Simulation summary

When a La dopant on a Ba site in Ba3Bi2O16P4 [C2/c, #15] (site 4e at 0 0.05 0.25) is calculated with HSE06, the (−1/+1) charge transition level above the VBM is 4.10 eV and the (−1/+1) charge transition level below the CBM is 1.43 eV.
We ran HSE06 on a Sr vacancy defect in NO3PSr2 [Pnma, #62] (site 4c at 0.16 0.25 0.58) (remark: further charges may be stable) and found that its (+1/+2) charge transition level above the VBM is 0.78 eV, its (+1/+2) charge transition level below the CBM is 4.47 eV, its (−2/+1) charge transition level above the VBM is 1.24 eV and its (−2/+1) charge transition level below the CBM is 4.01 eV.
We ran HSE06 on a F dopant on an O site in Bi2O6Sr [P-31m, #162] (remark: further charges may be stable) and found that its (−1/+1) charge transition level above the VBM is 2.69 eV and its (−1/+1) charge transition level below the CBM is 0.08 eV.
When a S–Cl defect pair (S_Si–Cl_i) in elemental silicon-I is calculated with HSE06 (remark: the host may rearrange around S_Si–Cl_i(-1); at or just beyond a band edge in HSE06), the (−1/0) charge transition level above the VBM is 1.17 eV and the (−1/0) charge transition level below the CBM is -0.03 eV.
When Ga on S's site in chalcopyrite CuGaS2 [I-42d] is calculated with HSE06, the (0/+1) charge transition level above the VBM is 0.89 eV, the (0/+1) charge transition level below the CBM is 1.26 eV, the (−1/0) charge transition level above the VBM is 1.56 eV and the (−1/0) charge transition level below the CBM is 0.59 eV.
When interstitial Cd in wurtzite cadmium monosulfide is calculated with r2SCAN+rVV10 with HSE06 band edges (remark: further charges may be stable), the (+1/+2) charge transition level above the VBM is 1.82 eV, the (+1/+2) charge transition level below the CBM is 0.41 eV, the (0/+1) charge transition level above the VBM is 1.99 eV and the (0/+1) charge transition level below the CBM is 0.24 eV.
We ran HSE06 on Ge vacancy in SnGeTe2 [Pnma] and found that its (−1/0) charge transition level above the VBM is 0.01 eV, its (−1/0) charge transition level below the CBM is 0.58 eV, its (−2/−1) charge transition level above the VBM is 0.05 eV and its (−2/−1) charge transition level below the CBM is 0.55 eV.
When a Sm dopant on a Cd site in AgAlCd2O4 [I-42m, #121] is calculated with HSE06 (remark: 4f levels left out), the (0/+1) charge transition level above the VBM is 1.34 eV and the (0/+1) charge transition level below the CBM is 0.02 eV.
When an In dopant on a Ti site in TiO2 glass (mean over sites) is calculated with HSE06 (remark: this method failed its lab check; a learned potential made the glass), the (−1/0) charge transition level above the VBM is 1.20 eV and the (−1/0) charge transition level below the CBM is 3.04 eV.
When I on O's site in Ba(OH)I [Pnma] is calculated with r2SCAN+rVV10 with HSE06 band edges, the (−1/0) charge transition level above the VBM is 2.80 eV and the (−1/0) charge transition level below the CBM is 2.47 eV.
When an O dopant on a N site in CdCN2 (cadmium carbodiimide) [R-3m, #166] is calculated with DD-RSH-CAM, the (−1/+1) charge transition level above the VBM is 3.37 eV and the (−1/+1) charge transition level below the CBM is 1.20 eV.
We ran DD-RSH-CAM on a Se vacancy defect in GeIn2Se [I-42d, #122] and found that its (0/+2) charge transition level above the VBM is 0.39 eV and its (0/+2) charge transition level below the CBM is 0.15 eV.
We ran r2SCAN with HSE06 band edges on Ca on Te's site in Ba2CaTeO6 [Fm-3m] and found that its (−2/−1) charge transition level above the VBM is 2.07 eV, its (−2/−1) charge transition level below the CBM is 3.15 eV, its (−4/−3) charge transition level above the VBM is 2.67 eV and its (−4/−3) charge transition level below the CBM is 2.55 eV.
When a Cu interstitial defect in alpha-platinic oxide [P63mc, #186] is calculated with r2SCAN+rVV10 with HSE06 band edges (remark: further charges may be stable), the (0/+1) charge transition level above the VBM is 2.40 eV and the (0/+1) charge transition level below the CBM is 0.64 eV.
We ran r²SCAN on an Al dopant on a La site in La2O3 glass (mean over sites) (remark: the same calculation in HSE06 failed its lab check; a learned potential made the glass) and found that its (0/+1) charge transition level above the VBM is 0.10 eV and its (−1/0) charge transition level above the VBM is 3.30 eV.
We ran r2SCAN with HSE06 band edges on a Mg dopant on an Al site in zinc aluminate spinel (remark: further charges may be stable) and found that its (−1/0) charge transition level above the VBM is 1.07 eV and its (−1/0) charge transition level below the CBM is 4.92 eV.